Computed values

Formula	Space group	Case	Method	Remark	Result
hexagonal Sr$_{4}$OI$_{6}$	P6$_{3}$mc, no. 186	-	DFT (r2SCAN)	-	powder d$_{eff}$ 1.01 pm/V; maximum SHG coefficient d for parallel pump and harmonic polarizations 1.10 pm/V; nonlinear optical Miller delta δ$_{M}$ 0.041 pm/V
hexagonal ytterbium cadmium germanide YbCdGe	P$\bar{6}$2m, no. 189	-	DFT (r2SCAN)	-	C$_{11}$ 112 GPa; C$_{12}$ 35.8 GPa; C$_{13}$ 39.4 GPa; C$_{33}$ 110 GPa; C$_{44}$ 46.0 GPa
monoclinic rubidium chromium sulfide RbCr$_{5}$S$_{8}$	C2/m, no. 12	-	DFT (r2SCAN)	-	magnetization M 0.00 μ_B/atom
monoclinic platinum tin sulfide PtSnS$_{4}$	P2/m, no. 10	-	HSE06 + SOC	-	undoped electrical conductivity over relaxation time at 900 K 0.00017 ×10¹⁸ per Ω m s
tetragonal MgTa$_{2}$Mn intermetallic	P4/nmm, no. 129	-	DFT (r2SCAN)	-	D$_{calc}$ 10.54 g/cc; energy relative to the most stable decomposition products 49 meV/atom; atomization energy per atom 5.23 eV/atom; DOS at E$_{F}$ 0.44 per eV per atom
CaSn2S3	P-3m1	on the lattice of CaSn2Se3	hybrid DFT (HSE06)	without LO-TO splitting	top zone-centre optical mode 234 cm-1
CaMnPa2O8	Cmmm	-	DFT (r2SCAN)	-	electron effective mass m$_{e}$* along the b direction 10 m_e; effective mass of electrons along the crystallographic a axis 14 m_e; effective mass of electrons along the crystallographic c axis 14 m_e
CoPt(001) [P4/mmm]/TiPtGe(100) [F$\bar{4}$3m] interface	-	-	r²SCAN+rVV10 with HSE06 band edges	this method failed a lab check: a barrier's change between two metals on one substrate	Schottky barrier Φ$_{n}$ 0.95 eV; Schottky barrier Φ$_{p}$ 0.56 eV